Calculated properties

Formula	Symmetry	Functional	Result
Na₂MnSiO₄	Pc	r²SCAN+U shifted to the HSE06 gap	refractive index at 589 nm (at 23° from c) 1.62; refractive index at 589 nm (at 14° from a) 1.63; refractive index at 589 nm (along b) 1.63
Cs₄CaMg₃F₁₂	R3̄m	r²SCAN shifted to the HSE06 gap	refractive index at 589 nm (across c) 1.50; refractive index at 589 nm (along c) 1.49
Ba2CuSn2F14	C2/c	r²SCAN shifted to the HSE06 gap	refractive index at 589 nm (along b) 1.45; refractive index at 589 nm (at 43° from a) 1.46; refractive index at 589 nm (at 44° from c) 1.47
RbGdP2S6	P-1	r²SCAN+rVV10 shifted to the HSE06 gap	refractive index at 589 nm (at 48° from b) 2.22; refractive index at 589 nm (at 32° from a) 2.32; refractive index at 589 nm (at 38° from c) 2.44
Rb2CaPaTe4	P2/m	r²SCAN+rVV10 shifted to the HSE06 gap	refractive index at 589 nm (at 35° from c) 2.30; refractive index at 589 nm (along b) 2.45; refractive index at 589 nm (at 17° from a) 2.50
LaTaO₄	C2/c	r²SCAN shifted to the HSE06 gap	refractive index at 589 nm (along b) 2.04; refractive index at 589 nm (at 58° from a) 2.05; refractive index at 589 nm (at 19° from c) 2.12
Ca3La4O9	R3	r²SCAN shifted to the HSE06 gap	refractive index at 589 nm (across c) 1.95; refractive index at 589 nm (along c) 1.92
Li₃MnSiO₄(CO₃)	P2₁/m	r²SCAN+U shifted to the HSE06 gap	refractive index at 589 nm (at 47° from a) 1.68; refractive index at 589 nm (along b) 1.74; refractive index at 589 nm (at 43° from c) 1.79
Hg2GeSe4	I-4	r²SCAN+rVV10 shifted to the HSE06 gap	refractive index at 589 nm (across c) 3.43; refractive index at 589 nm (along c) 3.32
TeAt3	C2/m	r²SCAN shifted to the HSE06 gap + spin-orbit coupling	refractive index at 589 nm (along b) 4.58; refractive index at 589 nm (nearly perpendicular to the ab plane) 3.19; refractive index at 589 nm (at 4° from a) 3.64
K₂AcBiS₄	P2/m	r²SCAN shifted to the HSE06 gap + spin-orbit coupling	refractive index at 589 nm (nearly perpendicular to the ab plane) 2.54; refractive index at 589 nm (at 3° from a) 2.77; refractive index at 589 nm (along b) 2.89
LiThBr₅	C2/c	r²SCAN+rVV10 shifted to the HSE06 gap	refractive index at 589 nm (at 52° from a) 1.83; refractive index at 589 nm (along b) 1.87; refractive index at 589 nm (at 24° from c) 1.87
ZnAs2F8	C2/c	r²SCAN+rVV10 shifted to the HSE06 gap	refractive index at 589 nm (at 5° from a) 1.56; refractive index at 589 nm (along b) 1.64; refractive index at 589 nm (nearly perpendicular to the ab plane) 1.64
KAl₃(SO₄)₂(OH)₆	R3̄m	r²SCAN shifted to the HSE06 gap	refractive index at 589 nm (across c) 1.59; refractive index at 589 nm (along c) 1.60
CaSn₂N₂	R3̄m	r²SCAN+rVV10 shifted to the HSE06 gap	refractive index at 589 nm (across c) 3.55; refractive index at 589 nm (along c) 3.02
MnPdO₆	P1	r²SCAN+rVV10 shifted to the HSE06 gap	refractive index at 589 nm (at 37° from a) 3.66; refractive index at 589 nm (at 42° from c) 3.84; refractive index at 589 nm (at 56° from b) 4.65
KTbO₂	R3̄m	r²SCAN shifted to the HSE06 gap	refractive index at 589 nm (across c) 1.87; refractive index at 589 nm (along c) 1.79
C₃H₁₀CaCl₂N₂O₄	P1̄	r²SCAN+rVV10 shifted to the HSE06 gap	refractive index at 589 nm (at 39° from b) 1.53; refractive index at 589 nm (at 35° from a) 1.63; refractive index at 589 nm (at 7° from c) 1.68
TlWOCl₄	C2/m	r²SCAN+U+rVV10 shifted to the HSE06 gap	refractive index at 589 nm (perpendicular to the bc plane) 2.41; refractive index at 589 nm (along c) 2.59; refractive index at 589 nm (along b) 2.62
Na6UO6	R-3	r²SCAN shifted to the HSE06 gap	refractive index at 589 nm (across c) 1.75; refractive index at 589 nm (along c) 1.77
Ca₄PbPo₅	I4/mmm	r²SCAN shifted to the HSE06 gap + spin-orbit coupling	refractive index at 589 nm (across c) 2.18; refractive index at 589 nm (along c) 3.67
K2Cd2Ge2O7	P-31m	r²SCAN shifted to the HSE06 gap	refractive index at 589 nm (across c) 1.85; refractive index at 589 nm (along c) 1.81
AgAl₂Te₃I	Cm	r²SCAN+rVV10 shifted to the HSE06 gap	refractive index at 589 nm (at 28° from a) 2.72; refractive index at 589 nm (at 37° from c) 2.74; refractive index at 589 nm (along b) 2.76
CsPbPuI₆	P312	r²SCAN+rVV10 shifted to the HSE06 gap	refractive index at 589 nm (across c) 1.96; refractive index at 589 nm (along c) 1.94
C₂₀H₁₈Fe₃N₄O₁₈	P1̄	r²SCAN+rVV10 shifted to the HSE06 gap	refractive index at 589 nm (at 57° from b) 0.53; refractive index at 589 nm (at 21° from a) 1.67; refractive index at 589 nm (at 35° from c) 2.54
La2NiIrO6	P21/c	r²SCAN+U shifted to the HSE06 gap	refractive index at 589 nm (along b) 1.74; refractive index at 589 nm (along c) 1.88; refractive index at 589 nm (perpendicular to the bc plane) 1.93
KNaOsO₄	I4̄	r²SCAN shifted to the HSE06 gap	refractive index at 589 nm (across c) 1.98; refractive index at 589 nm (along c) 1.67
Rb₂Li₂ZrSe₄	C2/m	r²SCAN+rVV10 shifted to the HSE06 gap	refractive index at 589 nm (along c) 2.61; refractive index at 589 nm (along b) 2.69; refractive index at 589 nm (perpendicular to the bc plane) 2.74
NiPd(BO₃)₂	R3̄	r²SCAN+U shifted to the HSE06 gap	refractive index at 589 nm (across c) 2.71; refractive index at 589 nm (along c) 2.41
AuP2O6	C2/c	r²SCAN shifted to the HSE06 gap	refractive index at 589 nm (at 29° from c) 1.62; refractive index at 589 nm (along b) 1.77; refractive index at 589 nm (at 35° from a) 1.82
InHfF₅	P2₁/c	r²SCAN shifted to the HSE06 gap	refractive index at 589 nm (nearly perpendicular to the bc plane) 1.79; refractive index at 589 nm (at 4° from c) 1.87; refractive index at 589 nm (along b) 1.89
CsRbAl₂As₂O₇	Imm2	r²SCAN shifted to the HSE06 gap	refractive index at 589 nm (along a) 1.72; refractive index at 589 nm (along b) 1.66; refractive index at 589 nm (along c) 1.71